First-principles data

* CuGaPPd$_4$ (P4/mmm), (001) face: r²SCAN non-dissociative H$_2$S adsorption energy with the r2SCAN functional -0.30 eV